We ran PBEsol on monoclinic In2ScGaN4 (space group Cm) and found that its volume is 11.5 Å³/atom.
We ran r2SCAN on tetragonal SnTa8 (space group I4/mmm) and found that its volume is 18.4 Å³/atom.
When a substitutionally disordered alloy of InAlSb (In fraction 0.111) (space group F-43m) is calculated with r²SCAN+rVV10, the volume is 29.7 Å³/atom.
When Ba2GeO4 (space group I4/mmm) is calculated with PBEsol, the volume is 14.7 Å³/atom.
When NaZr2S4 (space group R-3m) is calculated with r2SCAN, the volume is 21.5 Å³/atom.
We ran r2SCAN on Ba2CoN2 (space group C2/m) and found that its volume is 20.4 Å³/atom.
When tetragonal Au3Pt (space group P4/mmm) is calculated with PET-OMAD-S (machine-learned potential), the volume is 16.4 Å³/atom.
We ran r2SCAN on hexagonal Zr3Hf2Sc (space group P-62m) and found that its volume is 23.2 Å³/atom.